Calculated properties

Compound  Case  Method  Remark  Polaron self-trapping energy [eV]
spinel In2ZnO4  excess electron self-trapped as a small polaron  DFT-r2SCAN  no self-trapped carrier was found  0.00